r2SCAN+rVV10 predicts that bcc Na(100) grown on half-Heusler YPtSb(100) (remark: this method failed a lab check: work of separation) has a work of separation W_sep of 0.871 J m-2.
r2SCAN+rVV10 gives R-3m RbTbSe2(10-14) on F-43m NbRuSb(110) a work of separation W_sep of 0.98 J m-2, a shortest interatomic distance across the interface of 2.61 Å and an interface dipole of -1.04 eV.
r2SCAN+rVV10 predicts that orthorhombic Sr3As4(010) grown on hexagonal MoTe2(0001) has a work of separation W_sep of 0.443 J m-2, a shortest interatomic distance across the interface of 3.31 Å and an interface dipole of -0.822 eV.
r2SCAN+rVV10 gives orthorhombic ScAlN2(100) [wurtzite (11-20)] grown on spinel Mg2GeO4(111) a work of separation W_sep of 3.12 J m-2, a shortest interatomic distance across the interface of 1.72 Å and an interface dipole of -1.45 eV.
r2SCAN+rVV10 gives cubic VN(100) grown on matlockite-type PbBrF(001) (remark: this method failed a lab check: work of separation) a work of separation W_sep of 0.50 J m-2.
r2SCAN+rVV10 gives hexagonal NiAs(10-10) grown on rhombohedral Ni3S2(21-31) a work of separation W_sep of 0.923 J m-2, a shortest interatomic distance across the interface of 2.24 Å and a ΔΦ (NiAs relative to Ni3S2) of -0.263 eV.
r2SCAN+rVV10 gives cubic IrP3(110) grown on orthorhombic Sb2S3(100) a work of separation W_sep of 0.868 J m-2, a shortest interatomic distance across the interface of 2.10 Å and an interface dipole of -0.0633 eV.
r2SCAN+rVV10 predicts that rutile RuO2(100) grown on zinc-blende AlSb(110) (remark: this method failed a lab check: work of separation) has a work of separation W_sep of 1.81 J m-2.
r2SCAN+rVV10 predicts that 4H SiC(0001)A grown on monoclinic MnPS3(001) has a work of separation W_sep of 1.40 J m-2, a shortest interatomic distance across the interface of 1.66 Å and an interface dipole of 0.705 eV.
r2SCAN+rVV10 predicts that cubic NaCl(110) grown on α-SrTa2O6(001), fit 3 has a work of separation W_sep of 0.689 J m-2, a shortest interatomic distance across the interface of 2.36 Å and an interface dipole of -0.509 eV.
r2SCAN+rVV10 gives P4/mmm CoPt(101) on Im-3m W(111), fit 3 a work of separation W_sep of 4.25 J m-2, a shortest interatomic distance across the interface of 2.52 Å and a ΔΦ (CoPt relative to W) of 1.01 eV.
r2SCAN+rVV10 gives tetragonal Cu2WS4(001) grown on cubic BP(110) a work of separation W_sep of 0.281 J m-2, a shortest interatomic distance across the interface of 1.95 Å and an interface dipole of -0.583 eV.
r2SCAN+rVV10 predicts that P6/mmm YB2(10-10) on P-3m1 AgScSe2(10-10) (remark: this method failed a lab check: work of separation) has a work of separation W_sep of 1.79 J m-2.
r2SCAN+rVV10 gives orthorhombic Ag2GeS3(100) grown on rhombohedral BaTiF6(11-20) a work of separation W_sep of 0.20 J m-2, a shortest interatomic distance across the interface of 2.72 Å and an interface dipole of 0.05 eV.
r2SCAN+rVV10 predicts that I-42d AgAlS2(110) on I-42d ZnSiAs2(110), fit 2 has an ideal work of separation of 0.76 J m-2, a shortest interatomic distance across the interface of 2.21 Å and an interface dipole of 0.20 eV.
r2SCAN+rVV10 predicts that a stack of two V2O5 monolayers has an ideal work of separation of 0.441 J m-2, a shear stiffness of 83.3 GPa/nm and a van der Waals gap (nucleus to nucleus) of 0.0959 Å.
r2SCAN+rVV10 predicts that Sb(0001) on Pt2Si(101) (ThH2 structure) (remark: this method failed its lab check) has a work of separation W_sep of 1.38 J m-2, a work of adhesion Wad (at most 2γ_metal) of 0.60 J m-2 and a contact angle θ of 0 deg.
r2SCAN+rVV10 gives delafossite PtCoO2(0001) grown on wurtz-stannite Cu2HgSiS4(010) (remark: this method failed a lab check: work of separation) a work of separation W_sep of 2.57 J m-2.
r2SCAN+rVV10 gives orthorhombic BaPd(010) grown on pyroxene-type BiGaO3(100) (remark: this method failed a lab check: work of separation) a work of separation W_sep of 1.24 J m-2.
r2SCAN+rVV10 predicts that Pm-3m Ca3BiN(110) on P-4m2 InGaAs2(112) [zincblende (110)] has a work of separation W_sep of 0.77 J m-2 and a shortest interatomic distance across the interface of 2.85 Å.
r2SCAN+rVV10 gives P21/c MoO2(010) on Cmcm NiB(010) a work of separation W_sep of 0.799 J m-2, a shortest interatomic distance across the interface of 1.44 Å and a ΔΦ (MoO2 relative to NiB) of 0.787 eV.
r2SCAN+rVV10 predicts that cubic Nb3Al2C(100) grown on rock-salt TbN(100) (remark: this method failed a lab check: work of separation) has a work of separation W_sep of 2.33 J m-2.
r2SCAN+rVV10 gives hexagonal NbN(10-10) grown on monoclinic Ga2O3(100) (remark: this method failed a lab check: work of separation) a work of separation W_sep of 2.27 J m-2.
r2SCAN+rVV10 gives tetragonal CuGaTe2(110) grown on trigonal SrMg2N2(10-11) a work of separation W_sep of 0.735 J m-2, a shortest interatomic distance across the interface of 1.88 Å and an interface dipole of 2.18 eV.
r2SCAN+rVV10 predicts that Cmcm Pd3S(110) on I-42d AgInS2(101) (remark: this method failed a lab check: work of separation) has a work of separation W_sep of 1.57 J m-2.
r2SCAN+rVV10 predicts that cubic YbHg(100) grown on tetragonal SrMoO4(001) (remark: this method failed a lab check: work of separation) has a work of separation W_sep of 1.55 J m-2.
r2SCAN+rVV10 predicts that cubic TaN(100) grown on rhombohedral CdCN2(11-20) (remark: this method failed a lab check: work of separation) has a work of separation W_sep of 1.41 J m-2.
r2SCAN+rVV10 gives P41212 TeO2(100) on Fm-3m BaO(100) a work of separation W_sep of 0.89 J m-2, a shortest interatomic distance across the interface of 1.96 Å and an interface dipole of 1.26 eV.
r2SCAN+rVV10 predicts that tetragonal HgCdTe2(001) [zincblende (100)] grown on tetragonal Ba2ZnN2(001) has a work of separation W_sep of 0.688 J m-2, a shortest interatomic distance across the interface of 2.01 Å and an interface dipole of 2.30 eV.
r2SCAN+rVV10 predicts that orthorhombic TiGe2(111) grown on cubic TiN(100) has a work of separation W_sep of 1.07 J m-2, a shortest interatomic distance across the interface of 2.64 Å and a ΔΦ (TiGe2 relative to TiN) of 1.61 eV.
r2SCAN+rVV10 predicts that rhombohedral RbDyS2(11-20) grown on cubic Si(100), fit 3 has a work of separation W_sep of 1.01 J m-2, a shortest interatomic distance across the interface of 2.23 Å and an interface dipole of -2.32 eV.
r2SCAN+rVV10 gives rock-salt KI(100) grown on rhombohedral AlF3(01-12) a work of separation W_sep of 0.47 J m-2, a shortest interatomic distance across the interface of 2.40 Å and an interface dipole of -2.30 eV.